Calculations on a nanosheet of Sb2Se3 (antimony selenide) (Pnma) (1L) with PBE+D3(BJ) yield an energy of cleavage of 0.6 J m⁻². Calculations on a nanosheet of 6H-cadmium iodide (P3m1) (layer count 2) with PBE+D3(BJ) yield an energy of cleavage of 0.2 J m⁻².